UppASD on a fit to orders in HSE06 gives strontium manganese arsenide (SrMn₂As₂) (I4/mmm) a Néel temperature that the spin dynamics takes of 983 K, a frequency of the highest magnons at 300 K of 32.6 THz and a width of the highest magnons' line at 300 K of 1.9 THz.